Simulation summary

1. trigonal Ba3O9TiZr2 (space group P-3m1, no. 164): rigid-ion Morse (force field) unit cell volume (15 atoms) 210.9 Å³
2. cubic MoNi3 (space group Pm-3n, no. 223): DFT-r2SCAN unit cell volume (8 atoms) 94.12 Å³, volume per atom 11.76 Å³
3. tetragonal CoIr4Si3Y2 (space group P-4m2, no. 115): DFT-r2SCAN unit cell volume 165.3 Å³, number of formula units Z 1
4. cubic elemental tantalum (space group Im-3m, no. 229): PET-OMAD-S (machine-learned potential) unit cell volume 35.33 Å³, number of atoms in the cell 2
5. monoclinic tungsten(VI) oxytetrafluoride (space group C2/c, no. 15): BEEF-vdW unit cell volume (Z = 16) 1559 Å³
6. tetragonal InLa2Pt4Sn3 (space group P-4m2, no. 115): DFT-PBEsol unit cell volume (Z = 1) 222.3 Å³, volume per atom 22.23 Å³
7. tetragonal ClHK2 (space group P4/mmm, no. 123): DFT (LDA) unit cell volume (4 atoms) 103.5 Å³
8. orthorhombic Al2CdNbZr3 (space group Pmmm, no. 47): DFT-r2SCAN unit cell volume (Z = 2) 272.6 Å³
9. monoclinic Al4IrPt2 (space group C2/m, no. 12): PET-OMAD-S (machine-learned potential) unit cell volume 215.3 Å³, number of formula units Z 2
10. hexagonal ordered Ba0.5Sr0.5Cu (space group P63mc, no. 186): r2SCAN+rVV10 unit cell volume (8 atoms) 260.6 Å³, volume per atom 32.57 Å³
11. trigonal As2Cs2LaNa (space group P3m1, no. 156): DFT-r2SCAN unit cell volume 257.8 Å³, number of formula units Z 1
12. alpha-ditantalum carbide: DFT-r2SCAN unit cell volume (3 atoms) 41.40 Å³
13. tetragonal I6PdTl4 (space group P4/mnc, no. 128): r2SCAN+rVV10 unit cell volume 802.8 Å³, number of formula units Z 2, volume per atom 36.49 Å³
14. InB4N5 (space group I-4m2): SevenNet-l3i5 (machine-learned potential) unit cell volume (20 atoms) 150.2 Å³
15. monoclinic Bi2Cu4In3Sn3 (space group Cm, no. 8): DFT-PBEsol unit cell volume 533.0 Å³, number of atoms in the cell 24, volume per atom 22.21 Å³
16. trigonal F6InMnV (space group P312, no. 149): DFT-PBEsol unit cell volume (Z = 1) 147.2 Å³
17. monoclinic phosphorus dioxide fluoride (space group P21, no. 4): r2SCAN+rVV10 unit cell volume (Z = 2) 98.24 Å³, volume per atom 12.28 Å³
18. orthorhombic AlCoNiRh (space group Pmmm, no. 47): DFT-PBEsol unit cell volume 47.70 Å³, number of formula units Z 1, volume per atom 11.93 Å³
19. orthorhombic bismuth oxysulphide (space group Pnnm, no. 58): DFT-HSE06 unit cell volume 179.0 Å³, number of formula units Z 2
20. Ni (space group Fm-3m): DFT-r2SCAN unit cell volume (4 atoms) 42.11 Å³
21. Sc2Co4BCSi2 (space group Amm2): DFT-r2SCAN unit cell volume (20 atoms) 226.4 Å³, volume per atom 11.32 Å³
22. hexagonal ArCl3Zr (space group P63/mmc, no. 194): r2SCAN+rVV10 unit cell volume (10 atoms) 279.0 Å³
23. monoclinic barium disulfide (space group C2/c, no. 15): RPBE unit cell volume 381.7 Å³, number of formula units Z 4
24. Sc2PtGa (space group Fm-3m): PET-OMAD-S (machine-learned potential) unit cell volume (Z = 4) 283.5 Å³